Q: What does r²SCAN give for PtGa2Te4 in P-3m1?
A: The net magnetization is 0.00 μB per atom.